[DFT-LDA] PtPd₂Cd [P4/mmm, tetragonal]: unit cell volume = 60.50 Å³, number of formula units Z = 1
[r2SCAN meta-GGA] Zr₂Pd₃Pt₃ [Pmmm, orthorhombic]: unit cell volume (8 atoms) = 129.0 Å³
[r2SCAN meta-GGA] AgZn15O12S4 [Cm]: unit cell volume = 873.6 Å³, number of formula units Z = 2, volume per atom = 13.65 Å³
[r2SCAN meta-GGA] Sc₂NO [C2/m, monoclinic]: unit cell volume (Z = 2) = 89.40 Å³
[r2SCAN meta-GGA] Mn₇Pd₉ [I4/mmm, tetragonal]: unit cell volume (Z = 2) = 472.6 Å³, volume per atom = 14.77 Å³
[r2SCAN meta-GGA] Tb₂ThAl₆ [P6/mmm, hexagonal]: unit cell volume = 194.7 Å³, number of formula units Z = 1, volume per atom = 21.63 Å³
[vdW-DF3-opt1] Hf₂RhCu₃ [P4mm, tetragonal]: unit cell volume (6 atoms) = 89.61 Å³, volume per atom = 14.94 Å³
[r2SCAN+U] Ca₂MnSbO₆ [P2₁/m, monoclinic]: unit cell volume = 235.6 Å³, number of atoms in the cell = 20
[r2SCAN+U] MnSnO₂ [Cc, monoclinic]: unit cell volume (16 atoms) = 252.8 Å³, volume per atom = 15.80 Å³
[GFN1-xTB (tight binding)] ZrTi₃S₈ [P1, triclinic]: unit cell volume (12 atoms) = 215.8 Å³
[r2SCAN meta-GGA] LaCu2Ge2 [I4/mmm]: unit cell volume (Z = 2) = 180.7 Å³, volume per atom = 18.07 Å³
[PET-OMAD-S (machine-learned potential)] CsLiTeBr₄Cl₂ [C2, monoclinic]: unit cell volume (18 atoms) = 642.5 Å³, volume per atom = 35.69 Å³
[r2SCAN meta-GGA] TlGa₃S₄ [I422, tetragonal]: unit cell volume = 363.1 Å³, number of atoms in the cell = 16, volume per atom = 22.69 Å³
[r2SCAN meta-GGA] MnScN₂ [P4/mmm, tetragonal]: unit cell volume = 41.64 Å³, number of atoms in the cell = 4
[DFT-LDA] digallium pentatelluride [I4/m, tetragonal]: unit cell volume (Z = 2) = 408.5 Å³
[r2SCAN-L] MoSi [P4/nmm, tetragonal]: unit cell volume (4 atoms) = 56.21 Å³
[r2SCAN+rVV10] Sr₂AuO₃ [C2/m, monoclinic]: unit cell volume = 1904 Å³, number of atoms in the cell = 120
[r2SCAN meta-GGA] Hf₅WCo₄ [P4/mmm, tetragonal]: unit cell volume (Z = 1) = 164.3 Å³
[r2SCAN+rVV10] CsC6 [R-3m]: unit cell volume (hexagonal axes, Z = 3) = 282.2 Å³
[r2SCAN meta-GGA] PbSi₅C₆ [C222, orthorhombic]: unit cell volume (Z = 2) = 273.2 Å³, volume per atom = 11.38 Å³
[r2SCAN meta-GGA] Ho4PtSi3 [Pmm2]: unit cell volume (8 atoms) = 172.3 Å³
[r2SCAN meta-GGA] fluorite-type PtSn₂: unit cell volume (12 atoms) = 271.8 Å³
[PBE+U] SrLuFe₄O₇ [Cc, monoclinic]: unit cell volume = 712.4 Å³, number of atoms in the cell = 52
[SevenNet-0 (machine-learned potential)] CoAlNi [P3m1, trigonal]: unit cell volume = 35.35 Å³, number of formula units Z = 1